Computed values

* Pd₁₄NiTe (space group Amm2, no. 38): r2SCAN EFG Vzz (Ni) 4.17 ×10²¹ V/m², EFG asymmetry (Ni) 0.94, Ni quadrupolar coupling constant CQ (absolute value) 16.3 MHz, Ni NQR frequency ν_NQR (highest line) 9.28 MHz, EFG Vzz (Te) -2.87 ×10²¹ V/m², EFG asymmetry (Te) 0.13
* MgCu4 (space group I4/m): r2SCAN worst-axis resistivity scaling figure of merit ρ0 × λ 7.85 ×10⁻¹⁶ Ω m²
* ZnNi₅Mn₄ (space group P4/mmm, no. 123): r2SCAN volume scaling exponent of the magnetic moment 0.37, bulk modulus (K) 155 GPa
* TlCuCl2F (space group I4/mcm): HSE06 calculated band gap 2.2 eV
* CoUAs₂ (space group P4/nmm, no. 129): r2SCAN occupied As 4s band center relative to the Fermi level -11.29 eV, As 4p orbital occupancy per atom 3.4, occupied As 4p band center relative to the Fermi level -3.59 eV
* vacancy-ordered double perovskite K2PdCl6 (space group Fm-3m): HSE06 calculated band gap 2.2 eV
* PtNaCsH₆ (space group P312, no. 149): HSE06 calculated direct band gap 5.27 eV, calculated band gap including spin-orbit coupling 4.86 eV, calculated SOC-corrected minimum direct gap 5.06 eV
* Ta₄Ti₃ (space group P6/mmm, no. 191): r2SCAN net magnetization 0.3 μB/atom
* GaIn₄Ba₂Ge₃ (space group P4̄m2, no. 115): r2SCAN G-modulus 10.6 GPa, tensile modulus 29.5 GPa, Poisson's ratio (μ) 0.39, calculated density 6.27 g/cm3, bulk modulus (K) 46.7 GPa, universal anisotropy index (5G_V/GR + KV/KR − 6) 27
* Y₃GdS₆ (space group P2₁/m, no. 11): r2SCAN effective mass of holes in a direction inclined at 2° to [101̄] 0.36 m_0, hole effective mass along b 1.6 m_0, effective mass of holes in a direction inclined at 3° to [101] 2.1 m_0
* BiAg₃Te₃ (space group R3̄, no. 148): r2SCAN+rVV10 convex hull distance ΔE_hull 35 meV per atom, cohesive energy of the solid 2.91 eV atom⁻¹, calculated density 7.80 g/cm3, ΔHf (incl. SOC) -0.082 eV atom⁻¹
* Ta2NiAs (space group P21/m): PBEsol G-modulus 100 GPa, tensile modulus 262 GPa